Computed values

ScReSi (space group #62) was studied in DFT (r2SCAN), where its volume of the unit cell equals 191.3 Å³ and its number of formula units Z equals 4.
Hf2VS5Te (space group P3m1) was studied in rVV10, where its unit cell volume equals 201.4 Å³ and its number of formula units Z equals 1.
Within DFT (r2SCAN), LaHg$_{2}$ (space group #191) is found to have a unit-cell volume of 79.80 Å³ and a number of atoms in the cell of 3.
BaPbZr$_{2}$O$_{6}$ (space group #44) was studied in DFT (r2SCAN), where its unit-cell volume equals 295.7 Å³ and its number of formula units Z equals 2.
ordered Si$_{0.5}$Ge$_{0.25}$Sn$_{0.25}$ (space group #6) was studied in DFT (r2SCAN), where its volume of the unit cell equals 193.4 Å³ and its number of atoms in the cell equals 8.
Within DFT (r2SCAN), Sc2Pd (space group Fd-3m) is found to have a unit cell volume (96 atoms) of 1929 Å³ and a volume per atom of 20.09 Å³.
MnRu$_{2}$O$_{6}$ (space group #136) was studied in DFT (r2SCAN), where its volume of the conventional unit cell equals 182.2 Å³, its number of formula units Z equals 2 and its volume per atom equals 10.12 Å³.
Within DFT (PBE), CdZnSSe (space group #156) is found to have a cell volume V of 98.55 Å³, a number of formula units Z of 1 and a volume per atom of 24.64 Å³.
Within DFT (PBEsol), PbZn$_{4}$S$_{5}$ (space group #139) is found to have a volume of the conventional unit cell (20 atoms) of 361.1 Å³.
simple cubic Ge was studied in PET-MAD-S 1.6 (machine-learned potential), where its unit cell volume equals 19.13 Å³ and its number of atoms in the cell equals 1.
Within r2SCAN+rVV10, C$_{12}$H$_{11}$N$_{3}$O$_{5}$ (space group #4) is found to have a unit cell volume of 574.1 Å³ and a number of formula units Z of 2.
SrTiF$_{6}$ (space group #225) was studied in DFT (r2SCAN), where its volume of the unit cell (32 atoms) equals 630.1 Å³.
Pd$_{2}$Pt$_{5}$Ga (space group #55) was studied in DFT (r2SCAN), where its volume of the conventional unit cell (16 atoms) equals 240.3 Å³ and its volume per atom equals 15.02 Å³.
Within DFT (PBE), Li$_{8}$TiO$_{6}$ (space group #148) is found to have a conventional cell volume (hexagonal axes, 45 atoms) of 379.6 Å³.
Within PET-MAD-S 1.6 (machine-learned potential), zincblende InSb (space group #216) is found to have a unit-cell volume (Z = 4) of 279.8 Å³ and a volume per atom of 34.98 Å³.
tetragonal Ag4AuTe5 (space group I4/m, No. 87) was studied in r2SCAN+rVV10, where its unit cell volume equals 485.2 Å³ and its number of formula units Z equals 2.
Within PET-OMat-S (machine-learned potential), SiWO5 (space group Pmma) is found to have a volume of the unit cell (Z = 2) of 166.7 Å³.
Sn$_{4}$GeCSi$_{10}$ (space group #8) was studied in DFT (PBEsol), where its cell volume (32 atoms) equals 696.8 Å³.
Y4SnSbS2 (space group P2/m) was studied in DFT (PBEsol), where its cell volume V (8 atoms) equals 195.3 Å³ and its volume per atom equals 24.41 Å³.
TcFeAl$_{4}$ (space group #22) was studied in DFT (r2SCAN), where its unit-cell volume (Z = 4) equals 329.8 Å³.
TiRh$_{2}$ (space group #181) was studied in DFT (PBE), where its unit cell volume (9 atoms) equals 133.6 Å³.
Within r2SCAN+U, Ca$_{2}$AlV$_{2}$O$_{9}$ (space group #11) is found to have a volume of the conventional unit cell of 349.4 Å³, a number of formula units Z of 2 and a volume per atom of 12.48 Å³.
Ca3YLu2Ir6 (space group Cmmm) was studied in DFT (PBEsol), where its cell volume equals 450.2 Å³ and its number of formula units Z equals 2.
Within PET-OMAD-S (machine-learned potential), LaCuPdAu (space group #47) is found to have a cell volume (4 atoms) of 77.24 Å³.
Within DFT (r2SCAN), CuAuS (space group #63) is found to have a unit cell volume of 222.7 Å³, a number of formula units Z of 4 and a volume per atom of 18.56 Å³.
Fe$_{3}$Al$_{2}$ (space group #166) was studied in DFT (r2SCAN), where its conventional cell volume (hexagonal axes) equals 406.5 Å³ and its number of formula units Z equals 6.
Within DFT (r2SCAN), Ti4CuH5 (space group I-4m2) is found to have a cell volume V (20 atoms) of 182.8 Å³ and a volume per atom of 9.140 Å³.
Within r2SCAN+rVV10, AgMg$_{2}$GaSe$_{4}$ (space group #121) is found to have a conventional cell volume of 404.0 Å³, a number of atoms in the cell of 16 and a volume per atom of 25.25 Å³.
KBe2(BO3)F2 (space group R-3c) was studied in DFT (r2SCAN), where its volume of the unit cell (hexagonal axes) equals 628.6 Å³ and its number of atoms in the cell equals 54.
BiInF$_{8}$ (space group #15) was studied in HSE06+D3, where its unit cell volume equals 1369 Å³ and its number of formula units Z equals 8.
Al$_{3}$PN$_{2}$ (space group #156) was studied in DFT (PBEsol), where its unit-cell volume (6 atoms) equals 79.06 Å³ and its volume per atom equals 13.18 Å³.
Within OFR2, CuAgHPS$_{4}$ (space group #1) is found to have a unit cell volume (Z = 1) of 142.6 Å³.